DFT results

Experiment gives Ca2O4Si (Pnma) a density of 2.969 g/cm³ (olivine, from X-ray cell). According to r²SCAN, calcio-olivine (Ca2O4Si) has an energy above hull of 0.0 meV/atom, a cohesive energy of 6.21 eV/atom and a density of 2.98 g/cm³.
According to r²SCAN+D3(BJ), Al2S3 (C2/m, #12) (-2% biaxial strain parallel to (001)) has an energy relative to the unstrained cell of 7.525 meV/atom and a mean in-plane stress, positive in tension of -2.788 GPa.
At the r²SCAN+rVV10 level, Br4H2ScY (P-6m2, #187) shows an electron effective mass of 5.70 electron masses.
According to r²SCAN, Ti2Sb (I4/mmm) has a states at the Fermi level per eV per atom of its element (Ti 3d) of 1.00, a states at the Fermi level per eV per atom of its element (Sb 5s) of 0.006 and a states at the Fermi level per eV per atom of its element (Sb 5p) of 0.086.
At the SevenNet-0 (machine-learned potential) level, WPdNi4 (F-43m) shows a shear modulus (Hill average) of 77.64 GPa, a Young's modulus (Hill average) of 207.9 GPa, an elastic constant C11 of 290.1 GPa, an elastic constant C12 of 177.2 GPa, an elastic constant C44 of 96.10 GPa and a Poisson's ratio (Hill average) of 0.339.
According to r²SCAN+U, F8KPuSn2 (P-1, #2) has an other spins edge below the valence band top of 1.61 eV and an other spins edge above the conduction band bottom of 0.37 eV.
According to r²SCAN+rVV10, F6GeHg3Te2 (P-3m1, #164) has a mean Bader basin volume (Hg) of 27.4 Å³, a mean Bader basin volume (Ge) of 5.5 Å³, a mean Bader basin volume (Te) of 31.1 Å³ and a mean Bader basin volume (F) of 14.5 Å³.
According to an optimally tuned hybrid (PBE-based), PSbSnZn (Cc, #9) has a tuned share of exact exchange at short range of 24.9 % and a spread of the Wannier function that it's tuned on of 4.12 Å².
At the PBEsol level, Al3AsInN3 (R3m, #160) shows a density of states within about 0.2 eV of the Fermi level of 0.142 states/eV per atom.
According to MS0, GaInN6Y4 (Cm, #8) (remark: doubtful: it includes the strain energy of another functional's geometry) has a formation energy of -1.14 eV per atom.
According to r²SCAN, HfN2OZr (I4mm, #107) has a lattice constant a of 4.001 Å, a lattice constant c of 10.96 Å, a density of 5.940 g/cm³ and a mean distance to the nearest neighbour of 2.026 Å.
At the r²SCAN+rVV10 level, RbS4TiY (P2_1/m, #11) shows an energy above hull of 40 meV/atom, a cohesive energy of 5.06 eV/atom and a density of 3.13 g/cm³.
At the r²SCAN level, Ge3Si (Pmma) shows a volume of 22.1 Å³ per atom.
At the r²SCAN level, GaV2Zn2 (Cmcm, #63) shows a field gradient Vzz (Ga) of -8.67 ×10²¹ V/m², a field gradient's asymmetry (Ga) of 0.13, a quadrupole coupling size (Ga) of 35.8 MHz and a highest NQR line (Ga) of 18.0 MHz.
According to r²SCAN, NpO6TlV (C2, #5) has a distance to the next valence band of its spin of 0.72 eV and a distance to the valence top of the other spin of 0.60 eV.
At the optB88-vdW level, AuS2Sb (Pnma, #62) shows a lowest optical phonon at the zone centre (negative if imaginary) of -51.55 cm⁻¹.
At the HSE06 level, H5KNa2Zn (Immm, #71) (-0.5% biaxial strain parallel to (001)) shows a calculated smallest direct gap of 2.947 eV.
At the r²SCAN+U+rVV10 level, Co5CrO12 (P-1, #2) shows a mean spins with what they induce (Cr) of 2 μB.
According to r²SCAN, NbIrCuGa (F-43m) has a mean Bader charge (Nb) of 1.33 e, a mean Bader charge (Ir) of -1.57 e, a mean Bader charge (Cu) of -0.10 e and a mean Bader charge (Ga) of 0.33 e.
According to HSE06+SOC, the Mg0.0625Zn0.9375O/Mg0.375Zn0.625O heterojunction on a (0001) Mg0.3125Zn0.6875O substrate has an electron barrier from the first layer into the second of 0.438 eV, a calculated first layer's gap of 2.606 eV and a calculated second layer's gap of 3.341 eV.
At the r²SCAN, with independent particles level, ScSiSm (I4/mmm, #139) shows a film's extinction coefficient k at 365 nm of 2.06 and a film's refractive index n at 365 nm of 2.23.
According to r²SCAN+rVV10 with HSE06 band edges, interstitial H in Ca2BiF (P21/c) has a transition level above valence band (+1/0) of 0.38 eV, a transition level below conduction band (+1/0) of 1.18 eV, a transition level above valence band (0/-1) of 0.47 eV and a transition level below conduction band (0/-1) of 1.09 eV.
According to r²SCAN, OSc3 (R-3c, #167) has a shear modulus of 42.6 GPa, a Young's modulus of 111 GPa, a Poisson ratio of 0.30, a density of 3.54 g/cm³, a hydrostatic bulk modulus of 92.8 GPa and a universal anisotropy index of 0.64.
According to r²SCAN+rVV10, CsNa2SbS4 (I-42m) has a band centre from the valence band top (filled shells, S 3p) of -1.11 eV.
According to r²SCAN, B4O12Sr2TiZr (P-1, #2) has an energy above competing phases of 11 meV/atom.
According to r²SCAN, Al4Ca5GaSi5 (P-6m2, #187) has a wavelength (dip in reflectance) of 700 nm and a reflectance (dip in reflectance) of 34 %.
According to r²SCAN+U, FeMgMo3O14V (P2_1, #4) has an elastic constant (C44) of 28.2 GPa, an elastic constant (C55) of 31.0 GPa, an elastic constant (C66) of 36.0 GPa, an elastic constant (C15) of 9.5 GPa, an elastic constant (C25) of 10.9 GPa and an elastic constant (C35) of 16.7 GPa.
According to r²SCAN+SOC, GaInO2 (R-3m, #166) (remark: The undoped crystal's own electrons and holes change the coefficient by 10 μV/K or more up to 10¹⁹ per cm³ at 300 K, up to 10²⁰ at 600 K and up to 10²⁰ at 900 K, and the second set's often at heavier doping and lower temperature too. Those values hang on the overlap, and on giving electrons and holes the same relaxation time. r2SCAN can close a real gap. HSE06 gives these bands a gap of 0.05 eV) has a undoped conductivity over relaxation time (300 K) of 16 ×10¹⁸ per Ω m s, a undoped conductivity over relaxation time (600 K) of 22 ×10¹⁸ per Ω m s and a undoped conductivity over relaxation time (900 K) of 29 ×10¹⁸ per Ω m s.
At the r²SCAN level, Sc2RhPtAl4 (Amm2) shows a states at the Fermi level per eV per atom of its element (Sc 3d) of 0.90, a states at the Fermi level per eV per atom of its element (Rh 4d) of 0.34, a states at the Fermi level per eV per atom of its element (Pt 5d) of 0.17 and a states at the Fermi level per eV per atom of its element (Al 3p) of 0.37.
At the r²SCAN level, IO6RbSr2 (P2_1/c, #14) shows a nearest neighbours (I–O) of 1.88 Å, a nearest neighbours (Sr–O) of 2.48 Å and a nearest neighbours (Rb–O) of 2.61 Å.
According to r²SCAN, a (100)-oriented surface of Ge3IrSr (I4mm, #107) (6.7 Å thick film) has a calculated band gap of 0.00 eV.
At the r²SCAN+U and HSE06 level, GaMoO6W (Pc, #7) shows a static dielectric constant of 25.9.